First-principles data

| formula | symmetry | method | remark | volume scaling exponent of the magnetic moment | bulk modulus (K) [GPa] |
|---|---|---|---|---|---|
| SrGa<sub>3</sub>(BO<sub>3</sub>)<sub>4</sub> | R32 | r²SCAN | - | 0.17 | 159 |
| eta-Mo3Fe3N | Fd-3m | r²SCAN | - | 1.52 | 226 |
| Sc<sub>3</sub>CoCu<sub>2</sub> | P4/mmm | r²SCAN | - | 1.62 | 96.7 |
| Zr<sub>3</sub>CoIn | C2/m | r²SCAN | - | 2.98 | 99.1 |
| HfMoMn | Imma | r²SCAN | - | 1.94 | 162 |
| Mn<sub>4</sub>Cu<sub>2</sub>Ga<sub>2</sub>N | P4/mmm | r²SCAN | - | 0.95 | 100 |
| Ag<sub>6</sub>TeF<sub>12</sub> | R-3 | r²SCAN | - | 0.05 | 58.2 |
| Ti<sub>7</sub>V<sub>6</sub> | R-3m | r²SCAN | - | 6.64 | 121 |
| TiAgAuIn | I-4m2 | r²SCAN | - | 3.32 | 118 |
| Ti<sub>3</sub>V<sub>3</sub>Ga<sub>2</sub> | R32 | r²SCAN | - | 2.17 | 124 |
| Ti<sub>6</sub>VO<sub>12</sub> | P-1 | r2SCAN+U | - | 0.10 | 204 |
| Mn3Ru | Immm | r²SCAN | - | 0.72 | 128 |
| AgCu<sub>4</sub>F<sub>8</sub> | C2/m | r²SCAN | - | 0.02 | 19.8 |
| Zr<sub>5</sub>MnZn<sub>4</sub> | P4/mmm | r²SCAN | - | 1.61 | 103 |
| Mg<sub>2</sub>Ti<sub>7</sub>O<sub>15</sub> | P2<sub>1</sub>/m | r2SCAN+U | - | 0.34 | 180 |
| Sr<sub>3</sub>SbO<sub>6</sub> | R-3 | r²SCAN | - | 0.16 | 95.0 |
| SrMnZnP | P4/nmm | r2SCAN+rVV10 | - | 0.56 | 47.5 |
| Nb<sub>5</sub>VPt<sub>2</sub> | P-4m2 | r²SCAN | - | 2.92 | 210 |
| Zr4Fe | I4/m | r²SCAN | - | 2.54 | 96.3 |
| VTe3 | P21/m | r2SCAN+rVV10 | - | 0.48 | 20.0 |
| MnAlW<sub>2</sub>O<sub>8</sub> | Pc | r2SCAN+U | - | 0.16 | 185 |
| Ti<sub>4</sub>CuZnC<sub>2</sub> | P-6m2 | r²SCAN | - | 4.01 | 138 |
| PtSc<sub>6</sub>O<sub>12</sub> | R-3 | r²SCAN | - | 0.10 | 172 |
| Y<sub>2</sub>ScGa<sub>2</sub> | C2/m | r²SCAN | - | 0.82 | 65.0 |
| Tm<sub>4</sub>Mn<sub>4</sub>Sn<sub>7</sub> | I4/mmm | r²SCAN | 4f moments left out | 0.61 | 70.4 |
| Dy2Fe12P7 | Pm | r²SCAN | 4f moments left out | 1.74 | 125 |
| Co<sub>2</sub>Sn<sub>3</sub> | P6<sub>3</sub>/mmc | r²SCAN | - | 2.30 | 94.2 |